## L21 NiCo₂Ge
PBEsol results
cell volume V: 174.7 Å³
number of atoms in the cell: 16

## Cu₂ICl in P4̄m2
r2SCAN results
cell volume (4 atoms): 92.56 Å³